DFT results

With r2SCAN+SOC, we obtain for orthorhombic copper germanium selenide (remark: The undoped crystal's own electrons and holes change the coefficient by 10 μV/K or more up to 10²¹ per cm³ at 300 K, up to 10²¹ at 600 K and up to 10²¹ at 900 K, and the second set's often at heavier doping and lower temperature too. Those values, of which some even have their sign reversed, hang on the overlap, and on giving electrons and holes the same relaxation time. r2SCAN can close a real gap) an intrinsic σ/τ along the a axis at 300 K of 47 ×10¹⁸ per Ω m s, an intrinsic σ/τ along the a axis at 600 K of 55 ×10¹⁸ per Ω m s, an intrinsic σ/τ along the a axis at 900 K of 66 ×10¹⁸ per Ω m s, an undoped conductivity σ along lattice vector b divided by scattering time τ at 300 K of 14 ×10¹⁸ per Ω m s, an undoped conductivity σ along lattice vector b divided by scattering time τ at 600 K of 15 ×10¹⁸ per Ω m s and an undoped conductivity σ along lattice vector b divided by scattering time τ at 900 K of 16 ×10¹⁸ per Ω m s.

With r2SCAN+SOC, we obtain for Li2BaMg2Si2 [R-3m] (remark: The undoped crystal's own electrons and holes change the coefficient by 10 μV/K or more up to 10²⁰ per cm³ at 300 K, up to 10²⁰ at 600 K and up to 10²⁰ at 900 K, and the second set's often at heavier doping and lower temperature too. Those values, of which some even have their sign reversed, hang on the overlap, and on giving electrons and holes the same relaxation time. r2SCAN can close a real gap. HSE06 gives these bands no gap) an intrinsic σ/τ along the a axis at 300 K of 9.8 ×10¹⁸ per Ω m s, an intrinsic σ/τ along the a axis at 600 K of 15 ×10¹⁸ per Ω m s, an intrinsic σ/τ along the a axis at 900 K of 21 ×10¹⁸ per Ω m s, an undoped electrical conductivity over relaxation time along the c axis at 300 K of 9.4 ×10¹⁸ per Ω m s, an undoped electrical conductivity over relaxation time along the c axis at 600 K of 14 ×10¹⁸ per Ω m s and an undoped electrical conductivity over relaxation time along the c axis at 900 K of 18 ×10¹⁸ per Ω m s.

Calculations on BaS2 [C2/c] with r2SCAN+SOC yield an undoped conductivity σ divided by scattering time τ at 900 K of 0.00025 ×10¹⁸ per Ω m s.

With HSE06+SOC, we obtain for LaPdP [P63/mmc] an intrinsic σ/τ along the a axis at 300 K of 76 ×10¹⁸ per Ω m s, an intrinsic σ/τ along the a axis at 600 K of 78 ×10¹⁸ per Ω m s, an intrinsic σ/τ along the a axis at 900 K of 82 ×10¹⁸ per Ω m s, an undoped electrical conductivity over relaxation time along the c axis at 300 K of 18 ×10¹⁸ per Ω m s, an undoped electrical conductivity over relaxation time along the c axis at 600 K of 19 ×10¹⁸ per Ω m s and an undoped electrical conductivity over relaxation time along the c axis at 900 K of 21 ×10¹⁸ per Ω m s.